Computed values

## calcium nitride chloride (P3̄m1)
GGA-PBE results
cell volume V: 78.35 Å³
number of formula units Z: 1
volume per atom: 19.59 Å³

## B₁₇PN₁₈ (P6̄m2)
HSE06+D3 results
cell volume V: 723.6 Å³
number of atoms in the cell: 72

## Mo₅Ti₂ (R3̄m)
r²SCAN results
cell volume V (hexagonal axes, 21 atoms): 329.0 Å³
volume per atom: 15.67 Å³

## Pt₅Pd₃Se₈ (P2/m)
HSE results
cell volume V: 316.2 Å³
number of formula units Z: 1

## SnSi₂O₆ (C2)
GGA-PBEsol results
cell volume V (18 atoms): 255.9 Å³

## SnZnMgSe₄ (I4̄)
r2SCAN+rVV10 results
cell volume V: 368.9 Å³
number of atoms in the cell: 14

## Pb₂Ga₂Cd (Cmmm)
r2SCAN+D3(BJ) results
cell volume V (Z = 2): 252.5 Å³

## AlCuNd (P6̄2m)
GGA-PBEsol results
cell volume V: 174.0 Å³
number of atoms in the cell: 9

## TiYN₂ (R3̄m)
r2SCAN+SOC results
cell volume V (hexagonal axes, 12 atoms): 140.7 Å³

## Cd₂Ge₂N₃Cl₃ (R3)
SevenNet-0 (machine-learned potential) results
cell volume V (hexagonal axes, Z = 3): 521.0 Å³

## SnCuCaS₂ (Pm)
r²SCAN results
cell volume V: 1714 Å³
number of atoms in the cell: 80

## ZnSeCl (P1̄)
r2SCAN+rVV10 results
cell volume V: 142.6 Å³
number of formula units Z: 2

## Ni₆PdCo₂ (C2/m)
GGA-PBEsol results
cell volume V: 196.5 Å³
number of formula units Z: 2

## Cd₃ZnAs₈ (C222)
GGA-PBEsol results
cell volume V (24 atoms): 566.3 Å³
volume per atom: 23.59 Å³

## PtTe (P63/mmc)
r²SCAN results
cell volume V: 87.57 Å³
number of formula units Z: 2

## VCoSr₂O₆ (Fm3̄m)
GGA-PBEsol results
cell volume V: 428.2 Å³
number of atoms in the cell: 40
volume per atom: 10.71 Å³

## Hf2SnPtTe8 (P3m1)
r2SCAN+rVV10 results
cell volume V (12 atoms): 358.4 Å³

## AlLaCaBaSe₅ (Fmmm)
r2SCANh results
cell volume V (Z = 8): 1929 Å³

## NbTaBa₂O₆ (Fm3̄m)
r²SCAN results
cell volume V: 553.6 Å³
number of formula units Z: 4
volume per atom: 13.84 Å³

## chromium(II) orthosilicate (Fddd)
PBE+U results
cell volume V: 650.2 Å³
number of formula units Z: 8
volume per atom: 11.61 Å³

## In₅Pd₇ (P1̄)
r²SCAN results
cell volume V: 204.1 Å³
number of formula units Z: 1

## Na2LaInSe4 (P2/m)
HSE results
cell volume V (Z = 1): 211.3 Å³

## GaAgMg₂Se₄ (I4̄2m)
HSE results
cell volume V (16 atoms): 412.2 Å³

## L12 Pt₃Pd
r²SCAN results
cell volume V: 60.81 Å³
number of atoms in the cell: 4
volume per atom: 15.20 Å³